Simulation summary

Calculations on MgZnGa (P63mc) with PBEsol yield a cell volume V of 103.7 Å³ and a number of formula units Z of 2.
With LDA, we obtain for CsCl-type RuGa a cell volume V (2 atoms) of 26.34 Å³.
Calculations on B2 YZn with PBEsol yield a cell volume V (Z = 1) of 43.61 Å³ and a volume per atom of 21.80 Å³.
Calculations on SrLa2NiS2 (Cmcm) with r2SCAN yield a cell volume V (24 atoms) of 614.4 Å³.
With LDA, we obtain for BP (Fmm2) a cell volume V (8 atoms) of 127.8 Å³.
Calculations on RbCdGeAs2 (P-1) with PET-MAD-S 1.6 (machine-learned potential) yield a cell volume V of 559.9 Å³, a number of formula units Z of 4 and a volume per atom of 28.00 Å³.
Calculations on In2Ag2SnSb (P4mm) with OFR2 yield a cell volume V of 141.2 Å³, a number of formula units Z of 1 and a volume per atom of 23.54 Å³.
Calculations on C2Cl4N3P (Cmcm) with r²SCAN+D3(BJ)-ATM yield a cell volume V (Z = 4) of 780.3 Å³ and a volume per atom of 19.51 Å³.
Calculations on Ni2BeSi2 (I4/mmm) with r2SCAN yield a cell volume V (10 atoms) of 108.6 Å³.
Calculations on LiSr2F4 (P-3m1) with r2SCAN yield a cell volume V (Z = 4) of 477.7 Å³ and a volume per atom of 17.06 Å³.
With r2SCAN, we obtain for LaHfO2N (Pnma) a cell volume V (Z = 4) of 276.6 Å³.
Calculations on Ni5Cu6 (C2/m) with EAM (force field) yield a cell volume V of 254.2 Å³ and a number of atoms in the cell of 22.
Calculations on NbV2Ir5 (Amm2) with PET-OMat-S (machine-learned potential) yield a cell volume V of 233.7 Å³ and a number of formula units Z of 2.
With GAM, we obtain for InAl2PSb2 (Imm2) a cell volume V (12 atoms) of 349.1 Å³.
With r²SCAN+rVV10, we obtain for PtS (P42/m) a cell volume V (Z = 8) of 272.3 Å³ and a volume per atom of 17.02 Å³.
With PBE, we obtain for GeS2O6 (P21/c) a cell volume V (Z = 2) of 246.7 Å³.